DFT results

1. MoMgLa2O6 in P-1, #2: r2SCAN+U K/μ 2.33, speed of longitudinal sound waves 6.08 km/s, transverse elastic wave velocity v_t 3.18 km/s, average elastic wave velocity v_m 3.56 km/s, θ_D 454 K, lower limit of lattice thermal conductivity 1.3 W/m-K
2. V2CsO5 in P21/c, #14: r2SCAN+U K/μ 1.56, speed of longitudinal sound waves 3.72 km/s, transverse elastic wave velocity v_t 2.19 km/s, average elastic wave velocity v_m 2.42 km/s, θ_D 279 K, lower limit of lattice thermal conductivity 0.67 W/m-K
3. Zr2HfSc9 in P4/mmm, #123: DFT (r2SCAN) (remark: metallic, and in good metals electrons carry most of the heat) K/μ 2.19, speed of longitudinal sound waves 4.78 km/s, transverse elastic wave velocity v_t 2.55 km/s, average elastic wave velocity v_m 2.84 km/s, θ_D 293 K, lower limit of lattice thermal conductivity 0.66 W/m-K
4. HfTaSi2As2 in P4mm: DFT (r2SCAN) (remark: metallic, and in good metals electrons carry most of the heat) K/μ 1.54, speed of longitudinal sound waves 5.48 km/s, transverse elastic wave velocity v_t 3.23 km/s, average elastic wave velocity v_m 3.58 km/s, θ_D 416 K, lower limit of lattice thermal conductivity 1.0 W/m-K
5. AgZrB in Cmcm, #63: DFT (r2SCAN) (remark: metallic, and in good metals electrons carry most of the heat) K/μ 1.63, speed of longitudinal sound waves 5.95 km/s, transverse elastic wave velocity v_t 3.46 km/s, average elastic wave velocity v_m 3.84 km/s, θ_D 469 K, lower limit of lattice thermal conductivity 1.2 W/m-K
6. BaPt(AsO4)2 in C2/m: DFT (r2SCAN) K/μ 1.91, speed of longitudinal sound waves 4.36 km/s, transverse elastic wave velocity v_t 2.42 km/s, average elastic wave velocity v_m 2.70 km/s, θ_D 329 K, lower limit of lattice thermal conductivity 0.86 W/m-K
7. silver lanthanum double tungstate in P-1, #2: DFT (r2SCAN) K/μ 2.20, speed of longitudinal sound waves 4.15 km/s, transverse elastic wave velocity v_t 2.21 km/s, average elastic wave velocity v_m 2.47 km/s, θ_D 306 K, lower limit of lattice thermal conductivity 0.83 W/m-K
8. V4Rh5In in P4/mmm: DFT (r2SCAN) (remark: metallic, and in good metals electrons carry most of the heat) K/μ 2.25, speed of longitudinal sound waves 5.92 km/s, transverse elastic wave velocity v_t 3.13 km/s, average elastic wave velocity v_m 3.50 km/s, θ_D 430 K, lower limit of lattice thermal conductivity 1.2 W/m-K